{"formula": "(10-10) Hf6VAs2 surface", "sg": "P-62m", "case": "6.4-Å-thick slab", "xc": "PBEsol+DMFT", "electronic specific heat coefficient C_el/T [mJ/(mol K²)]": 50.697}